## aluminum antimonide
PW91 results
cell volume V (8 atoms): 239.5 Å³

## romarchite (tin monoxide)
PBE+D3(BJ) results
unit cell volume: 69.95 Å³
number of atoms in the cell: 4

## RbNaLi₂S₂ (space group P4mm)
r2SCAN results
unit cell volume: 131.2 Å³
number of formula units Z: 1

## Cd₂HgSSe₂ (space group Cmc2₁)
PET-MAD-S 1.6 (machine-learned potential) results
conventional cell volume: 669.9 Å³
number of formula units Z: 4

## Ti₂GeSi₃ (space group Cm)
r2SCAN+SOC results
unit-cell volume: 173.3 Å³
number of formula units Z: 2

## NbAu₂ (space group P6/mmm)
PBEsol results
conventional cell volume (Z = 1): 50.49 Å³

## silicon
optB88-vdW results
unit cell volume (8 atoms): 163.6 Å³

## TiRu₂O₇ (space group C2/c)
r2SCAN+rVV10 results
volume of the unit cell: 418.0 Å³
number of atoms in the cell: 40

## Mn₂FeGe (space group F-43m)
r2SCAN results
conventional cell volume: 206.1 Å³
number of formula units Z: 4

## ZrTa₃Nb₄ (space group P4/mmm)
HSE06 results
cell volume (Z = 1): 147.9 Å³
volume per atom: 18.48 Å³

## Mo₃S₇ (space group P-1)
r2SCAN+rVV10 results
volume of the conventional unit cell (80 atoms): 1531 Å³

## AgSn3 (space group I4/mmm)
PBEsol results
conventional cell volume: 191.1 Å³
number of atoms in the cell: 8

## Ta₂Nb₃CN₄ (space group P-6m2)
r2SCAN results
volume of the conventional unit cell: 109.5 Å³
number of atoms in the cell: 10
volume per atom: 10.95 Å³

## In₅Sb (space group C2/m)
r2SCAN+rVV10 results
unit-cell volume (Z = 2): 317.0 Å³
volume per atom: 26.42 Å³

## La₃NiSi₃ (space group C2/m)
r2SCAN results
cell volume: 646.8 Å³
number of formula units Z: 4

## Er₄MgMn (space group F-43m)
r2SCAN results
volume of the conventional unit cell: 2578 Å³
number of formula units Z: 16

## AgVOSe (space group Pmm2)
PET-OMat-S (machine-learned potential) results
unit-cell volume: 78.53 Å³
number of atoms in the cell: 4

## IrCo2NiPt4 (space group P4/mmm)
PET-OMat-S (machine-learned potential) results
unit cell volume (8 atoms): 112.4 Å³

## LaSeO (space group Cmce)
LDA results
unit-cell volume: 480.9 Å³
number of formula units Z: 8

## CaPd₂Sn (space group C2/m)
PBEsol results
unit cell volume (8 atoms): 164.0 Å³

## PdNiInSn (space group P4mm)
vdW-DF2 results
cell volume V (4 atoms): 84.28 Å³
volume per atom: 21.07 Å³

## Y₂AgAuS₄ (space group Pm)
r2SCAN results
volume of the conventional unit cell: 188.1 Å³
number of atoms in the cell: 8

## Cd₂SnSiAs₄ (space group I-4)
r2SCAN results
cell volume V: 417.8 Å³
number of atoms in the cell: 16
volume per atom: 26.11 Å³

## LaLuO₂F₂ (space group P2₁)
HSE06 results
volume of the unit cell: 181.8 Å³
number of atoms in the cell: 12

## Mg₃CdPbSeTe₄ (space group Cm)
PBEsol results
unit cell volume: 687.5 Å³
number of atoms in the cell: 20

## NaGe3P3 (space group Pmc21)
PBEsol results
volume of the unit cell: 311.8 Å³
number of atoms in the cell: 14
volume per atom: 22.27 Å³

## iron(III) iodide (space group P6₃/mcm)
rev-vdW-DF2 results
cell volume (Z = 2): 250.1 Å³

## CsLiSeO₄ (space group F-43m)
MACE-MPA-0+D3(BJ) (machine-learned potential) results
cell volume V: 548.3 Å³
number of formula units Z: 4
volume per atom: 19.58 Å³

## AgSn (space group Cmcm)
HISS+SOC results
remark: doubtful: it relaxed to a cell whose proportions differ from the given one's by over 8%
volume of the conventional unit cell (8 atoms): 176.1 Å³

## InGaO₃ (space group R32)
LDA results
unit cell volume (hexagonal axes): 328.6 Å³
number of atoms in the cell: 30

## Rb₄TeBr₂ (space group I4/mmm)
r2SCAN results
cell volume (14 atoms): 601.3 Å³

## Fr₈ZrSnTe₈ (space group Amm2)
PET-MAD-S 1.6 (machine-learned potential) results
unit cell volume: 1889 Å³
number of atoms in the cell: 36
volume per atom: 52.46 Å³